Calculated properties

## CoFe5 (space group Amm2), +0.8% uniaxial strain along [100]
PBEsol+DMFT results
Sommerfeld constant: 28.002 mJ/(mol K²)

## Co2RhAl (space group P4/mmm)
PBEsol+DMFT results
Sommerfeld constant: 37.632 mJ/(mol K²)

## PtNi5 (space group P-62m)
PBEsol+DMFT results
Sommerfeld constant: 99.72 mJ/(mol K²)

## Hf4CrC2N3 (space group I4mm), on the lattice of Ti4CrC2N3
PBEsol+DMFT results
Sommerfeld constant: 15.26 mJ/(mol K²)